DFT results

| compound | symmetry | case | method | density of states within about 0.4 eV of the Fermi level [states/eV per atom] |
|---|---|---|---|---|
| Rh3CuAl4 | Pmmm, orthorhombic | V_Al^0 center (next to 8 Rh), 32 atoms per supercell | r²SCAN+SOC | 0.365 |
| NbRu3Co2Al4 | P4mm, tetragonal | - | rev-vdW-DF2 | 0.638 |